Computed values

Calculations on Sc₃Hf₂N₅ [R-3m] with DFT-r2SCAN yield a unit-cell volume (hexagonal axes, 30 atoms) of 343.5 Å³.

Calculations on Ca2MnSbO6 [P21/m] with r2SCAN+U yield a volume of the unit cell of 235.6 Å³ and a number of formula units Z of 2.

Calculations on Ba₃Ni₂O₆ [I4/mmm] with DFT-PBEsol yield a conventional cell volume of 317.3 Å³, a number of atoms in the cell of 22 and a volume per atom of 14.42 Å³.

With DFT-r2SCAN, we obtain for W2NbIr [P42/mmc] a unit-cell volume (8 atoms) of 127.7 Å³.

With SevenNet-0 (machine-learned potential), we obtain for Sr₂ZnCdO₂S₂ [Cm] a conventional cell volume of 343.6 Å³ and a number of formula units Z of 2.

Calculations on CuAl₆ [R-3] with PET-OMat-S (machine-learned potential) yield a cell volume V (hexagonal axes) of 328.2 Å³, a number of formula units Z of 3 and a volume per atom of 15.63 Å³.

Calculations on CsBrF [I4/mmm] with SevenNet-l3i5 (machine-learned potential) yield a unit-cell volume (12 atoms) of 395.8 Å³.

Calculations on kalsilite (KAlSiO4) [P63] with PET-OMAD-S (machine-learned potential) yield a unit-cell volume of 202.5 Å³ and a number of formula units Z of 2.

Calculations on Ta₇Ir [I4/mmm] with r2SCAN+rVV10 yield a cell volume V (16 atoms) of 274.9 Å³.

With r2SCAN+SOC, we obtain for CaLa2Zn3 [P4/mmm] a unit-cell volume (Z = 1) of 155.5 Å³.

With DFT-PBE, we obtain for fluorite titanium(IV) oxide [Fm-3m] a unit cell volume of 113.2 Å³ and a number of atoms in the cell of 12.

Calculations on Ge3S2BrCl [Cm] with DFT (LDA) yield a unit-cell volume of 316.0 Å³ and a number of formula units Z of 2.